Simulation summary

formula	symmetry	theory	remark	formation energy [eV per atom]	experiment
dinickel silicide	No. 139	MACE-MPA-0 (machine-learned potential)	doubtful	-0.40	Ni2Si (anti-PbCl2 type, low-temperature form, Pnma): formation enthalpy = -132 kJ/mol (298 K)